DFT results

Q: What does r²SCAN+D3(BJ)-ATM give for C8H10P2 (P21/c)?
A: The conventional cell volume (Z = 2) is 446.6 Å³.